Calculated properties

Within GFN1-xTB (tight binding), BAs (P6$_3$/mmc) (remark: doubtful: it relaxed to a cell whose proportions differ from the given one's by over 8%) is found to have a unit cell volume (Z = 2) of 46.08 Å³.